DFT results

compound; space group; theory; distance to the convex hull [meV per atom]; cohesive energy of the solid [eV atom⁻¹]; density ρ [g/cc]
Li8CeSe6; R-3; r2SCAN; 20; 3.63; 3.69
Ca6AlSi2; Immm; r2SCAN; 65; 3.19; 2.03